| formula | symmetry | functional | n-type Fermi surface complexity factor Nv*K* from G0W0 | electron effective mass m* from single-shot GW along the axis of smallest mass [m_0] | largest principal electron effective mass (G₀W₀) [m_0] | assured electron complexity factor (G0W0) | assured conduction-band density of states effective mass in the G0W0 approximation [m_0] |
|---|---|---|---|---|---|---|---|
| TaK2SbO6 | P4/mmm | G₀W₀@r²SCAN | 1 | 0.19 | 0.33 | 1 | 0.27 |